First-principles data

PBEsol gives a Co atom occupying a Sn lattice site in kesterite Cu2ZnSnSe4 in I-4 (substituted fraction x = 1/5) (remark: doubtful: the moment doesn't fit the electron count, so bands are partly filled on this k-mesh) a net spin magnetisation per cell of 1.204 Bohr magnetons and a largest atomic spin magnetic moment of 1.367 Bohr magnetons.

r2SCAN gives a Cl atom occupying a Se lattice site in AgAlGeSe4 in I-4 (substituted fraction x = 1/20) a net spin magnetisation per cell of 1 Bohr magnetons and a largest atomic spin magnetic moment of 0.238 Bohr magnetons.

LDA predicts that a Zn atom occupying an In lattice site (next to 1 As and 3 Sb) in InAlAsSb in R3m (substituted fraction x = 1/8) (remark: doubtful: the moment doesn't fit the electron count, so bands are partly filled on this k-mesh) has a net spin magnetisation per cell of 0.527 Bohr magnetons and a largest atomic spin magnetic moment of 0.098 Bohr magnetons.

r2SCAN+rVV10 predicts that a neutral vacant Cu site in CsLiCu2Br4 in I222 (periodic cell with 32 atoms) (remark: doubtful) has a net spin magnetisation per cell of 1 Bohr magnetons.